Formula & Symmetry & Method & Surface electron affinity by HSE06 [eV] & Surface ionisation energy by HSE06 at the most stable face [eV] \\
\hline
RbNa$_2$LiSc$_4$O$_8$(0001) surface & R$\bar{3}$m & HSE06, as a correction to r2SCAN & -3.54 & 1.57 \\